Calculated properties

formula & symmetry & method & remark & result \\
\hline
vanadium cobalt germanide (VCo$_2$Ge) & Fm$\bar{3}$m & DFT (LDA) & - & total spin moment per formula unit 2.29 μB \\
AgSe$_2$Sn$_2$Te & I4/mmm & DFT-r2SCAN & - & magnetic moment per formula unit 0.00 μB \\
Y2ScZn2 & P4/mbm & DFT-r2SCAN & - & total magnetic moment 0.00 μB per formula unit \\
nickel aluminum oxide (NiAl$_3$O$_6$) & Pc & DFT-r2SCAN & another spin order may be lower & total spin moment 1.0 μB/formula unit \\